Q: What does r2SCAN+SOC give for As3 B4 Bi3 In2 [P3m1]?
A: The volume of the conventional unit cell (Z = 1) is 264.4 Å³.

Q: What does r²SCAN give for Mg1 Pt1 [Pm-3m]?
A: The volume of the conventional unit cell is 30.86 Å³ and the number of atoms in the cell is 2.